First-principles data

crystal & space group & case & functional & result \\
\hline
alpha-Bi₂Te₃ & - & - & vdW-DF-C09 & lowest optical phonon frequency at Γ (imaginary shown as negative) 48.15 1/cm \\
fluorite-type NiSi₂ & - & -2.25% biaxial strain in the (110) plane, other dimensions held & r2SCAN & lowest optical phonon frequency at Γ (imaginary shown as negative) 337.2 1/cm; λ_ep 0.252; average distance an electron travels between collisions at 300 K 15.35 nm \\
SnHfS₄ & I4̄ & - & PBEsol & lowest optical phonon frequency at Γ (imaginary shown as negative) 62.45 1/cm; mean electronic dielectric constant ε_∞ 5.834; direction-averaged n(0) 2.415 \\
Ga₂Ca₃As₄ & C2/c & on the lattice of Ca3Ga2P4 & r2SCAN & lowest optical phonon frequency at Γ (imaginary shown as negative) 72.43 1/cm \\
AuCa & Cmcm & - & PBEsol & lowest optical phonon frequency at Γ (imaginary shown as negative) 60.81 1/cm \\
Cs2K3NaH4F2 & C2 & +1.5% biaxial strain in the (001) plane & PBEsol & lowest optical phonon frequency at Γ (imaginary shown as negative) -53.20 1/cm; mean electronic dielectric constant ε_∞ 2.698; direction-averaged n(0) 1.643 \\
Hg₄MgSe₄Te & I4̄m2 & +3.6% biaxial strain in the (001) plane, other dimensions held & r2SCAN & lowest optical phonon frequency at Γ (imaginary shown as negative) 17.18 1/cm \\
La₂CdBaO₅ & Immm & on the lattice of BaMgLa2O5 & r2SCAN & lowest optical phonon frequency at Γ (imaginary shown as negative) -210.1 1/cm; mean electronic dielectric constant ε_∞ 4.448; direction-averaged n(0) 2.109 \\
Hg₆SSe₄Te & P3m1 & - & PET-MAD-S 1.6 (machine-learned potential) & lowest optical phonon frequency at Γ (imaginary shown as negative) 15.52 1/cm \\
Ta₄Ba₅O₁₅ & P3̄m1 & +3% biaxial strain in the (0001) plane & r2SCAN & lowest optical phonon frequency at Γ (imaginary shown as negative) 45.40 1/cm; mean electronic dielectric constant ε_∞ 4.353; direction-averaged n(0) 2.086; Δn (n_e − n_o) -0.138 \\
MgNaRb₂F₆ & Fm3̄m & - & vdW-DF-cx & lowest optical phonon frequency at Γ (imaginary shown as negative) 93.25 1/cm \\
BiSBr & P3m1 & - & r²SCAN+D3(BJ) & lowest optical phonon frequency at Γ (imaginary shown as negative) 73.33 1/cm; average lattice thermal conductivity at 300 K 2.739 W/(m K); 300 K lattice thermal conductivity (LTC) transverse to the c axis 3.648 W/(m K); κ_L,c(300 K) 0.919 W/(m K); κ_l,avg (300 K, no isotope scattering) 2.749 W/(m K) \\